Computed values

formula & symmetry & functional & result \\
\hline
GaVSc$_{2}$N & P4/mmm, tetragonal & r²SCAN & V/N 15.4 Å^3/atom \\
IrFeAs$_{6}$ & C2/m, monoclinic & r²SCAN & 4p orbital population per As atom (occupied states) 3.4; occupied As 4p band centre relative to E$_{F}$ -3.62 eV \\